r2SCAN predicts that LiEuAsS3 (P21/c, no. 14) has an optical dielectric constant (real part, 633 nm) of 6.9 and an imaginary part of the dielectric constant at a wavelength of 633 nm of 1.1.
r2SCAN gives LaIrGa (P-62m) an optical dielectric constant (real part, 633 nm) of 0.25 and an imaginary part of the dielectric constant at a wavelength of 633 nm of 19.
r2SCAN predicts that ScAu2Zn2 (P21/m) has an optical dielectric constant (real part, 633 nm) of -9.3 and an imaginary part of the dielectric constant at a wavelength of 633 nm of 22.
r2SCAN gives Ca2AgGe3 (Fmmm, no. 69) an optical dielectric constant (real part, 633 nm) of 16 and an imaginary part of the dielectric constant at a wavelength of 633 nm of 15.